Simulation summary

tetragonal Ba2MgSe2Cl2 (I4/mmm) was studied in r2SCAN meta-GGA, where its unit cell volume (14 atoms) equals 428.8 Å³.
Within r2SCAN meta-GGA, PdAu5Ga4 (C2/m) is found to have a unit cell volume of 361.6 Å³ and a number of formula units Z of 2.
Within HISS, IrCu2 (P-3m1) is found to have a unit cell volume of 38.21 Å³ and a number of formula units Z of 1.
tetragonal K2CrHCl4 (P4/mmm) was studied in r2SCAN+U, where its unit cell volume (8 atoms) equals 197.1 Å³.
Within PET-OMat-S (machine-learned potential), tetragonal HfTiN2 (I4_1/amd) is found to have a unit cell volume of 172.3 Å³ and a number of atoms in the cell of 16.
Within r2SCAN meta-GGA, tetragonal Sr2FeSbO6 (I4/m) is found to have a unit cell volume of 249.0 Å³, a number of formula units Z of 2 and a volume per atom of 12.45 Å³.
Within r2SCAN+rVV10, trigonal HgTe7 (P3_121) is found to have a unit cell volume (24 atoms) of 803.5 Å³ and a volume per atom of 33.48 Å³.
Within DFT-LDA, tetragonal HfZrAg (I4mm) is found to have a unit cell volume of 117.9 Å³ and a number of formula units Z of 2.
Within PBE+D3, monoclinic In2Ga2SSe3 (Cm) is found to have a unit cell volume of 436.1 Å³, a number of formula units Z of 2 and a volume per atom of 27.26 Å³.
Within PET-MAD-S 1.6 (machine-learned potential), tetragonal Ba3In2O6 (I4/mmm) is found to have a unit cell volume (Z = 2) of 382.8 Å³ and a volume per atom of 17.40 Å³.
Within DFT (PBEsol), Li2PtZn (F-43m) is found to have a unit cell volume of 214.1 Å³ and a number of formula units Z of 4.
tetragonal ScFe2AlO6 (P4/mmm) was studied in optPBE-vdW, where its unit cell volume equals 103.5 Å³ and its number of atoms in the cell equals 10.
Within HSE06 hybrid DFT, monoclinic Mg3Ga4O9 (C2/m) is found to have a unit cell volume of 651.5 Å³ and a number of formula units Z of 4.
η-trimanganese dinitride was studied in DFT (PBEsol), where its unit cell volume (10 atoms) equals 91.64 Å³.
Within r2SCAN meta-GGA, antifluorite disodium selenide (Fm-3m) is found to have a unit cell volume (Z = 4) of 312.4 Å³.
Within r2SCAN+rVV10, rhombohedral LaLuS2 (R-3m) is found to have a unit cell volume (hexagonal axes, 12 atoms) of 264.4 Å³ and a volume per atom of 22.03 Å³.
orthorhombic Sc2MoN4 (Fddd) was studied in r2SCAN+SOC, where its unit cell volume equals 718.5 Å³ and its number of formula units Z equals 8.
Within DFT (PBE), monoclinic YAl3P3N (Cm) is found to have a unit cell volume of 317.9 Å³ and a number of formula units Z of 2.
Within vdW-DF-cx, cubic LuWF6 (Fm-3m) is found to have a unit cell volume (32 atoms) of 584.0 Å³ and a volume per atom of 18.25 Å³.
Within r2SCAN+rVV10, InGaAsP (R3m) is found to have a unit cell volume (hexagonal axes) of 288.1 Å³, a number of atoms in the cell of 12 and a volume per atom of 24.01 Å³.
Within DFT (PBEsol), hexagonal Nb5N6 (P6_3/mcm) is found to have a unit cell volume (Z = 2) of 239.5 Å³.
Within MACE-MPA-0 (machine-learned potential), cubic Ni7Cu (Fm-3m) is found to have a unit cell volume of 352.8 Å³ and a number of atoms in the cell of 32.
Within PBE+D3(BJ), SbB7N8 (Pmm2) is found to have a unit cell volume (Z = 1) of 160.7 Å³.
monoclinic Y3Sc2S7 (Cm) was studied in r2SCAN meta-GGA, where its unit cell volume (24 atoms) equals 510.7 Å³.